- ordered Ga0.2Al0.8P [I-4, no. 82], -0.8% biaxial strain in the (001) plane: BEEF-vdW total energy per atom referenced to zero strain 1.144 meV per atom, mean in-plane stress σ∥ (positive = tensile) -1.078 GPa
- Sr2Sc2Bi2As [I4/mmm, no. 139]: r2SCAN+rVV10 K0 47 GPa
- U3Ni3Sb4 [I-43d]: r²SCAN U 6d orbital occupancy per atom 2.9, U 5f orbital occupancy per atom 2.9, occupied U 5f band center relative to the valence band maximum -0.76 eV, Ni 3d orbital occupancy per atom 8.8, occupied Ni 3d band center relative to the valence band maximum -2.03 eV, Sb 5s orbital occupancy per atom 1.4
- MgAuCu2 [I-4m2, no. 119]: rSCAN atomic volume 14.4 Å^3/atom
- HgCdTe2 [Pmn21]: HSE06 with spin–orbit coupling undoped electrical conductivity over relaxation time along the c axis at 300 K 0.00013 ×10¹⁸ per Ω m s, undoped electrical conductivity over relaxation time along the c axis at 600 K 0.032 ×10¹⁸ per Ω m s, undoped electrical conductivity over relaxation time along the c axis at 900 K 0.24 ×10¹⁸ per Ω m s
- PbMn2F6 [P-31m, no. 162], on the lattice of PbCo2F6: MS-PBEl calculated VBM–CBM gap 2.42 eV
- hexagonal CsMnF3 [P63/mmc]: r2SCAN+U density ρ 4.79 g/cm³, E_hull (compound itself excluded from the hull) -17 meV per atom
- ZnSe [R3m, no. 160]: SOGGA11 calculated VBM–CBM gap 1.77 eV [expt.: ZnSe (F-43m): band gap 2.7 eV (p-type)]
- Sr3Pd4P4 [Pmmm, no. 47]: r²SCAN shortest P–P distance 2.29 Å, nearest-neighbour Pd–P distance 2.40 Å, nearest-neighbour Sr–Pd distance 3.16 Å, nearest-neighbour Sr–P distance 3.19 Å
- PtSSe/WTeS van der Waals heterostructure: r2SCAN+rVV10 binding energy per unit area 16.27 meV/Å², vdW gap width 3.418 Å, interface dipole Δ -0.066 eV
- 4H-SiC covered by a-Y0.8Sc0.2O0.91N0.39: r²SCAN (remark: a learned potential made the glass) insulator density 4.693 g/cm³, insulator ε∞ 4.667
- Sr2IrZn3Sn4 [P-4m2, no. 115]: r²SCAN interband imaginary permittivity ε″ at 3 eV 11, interband imaginary permittivity ε″ at 5 eV 6.9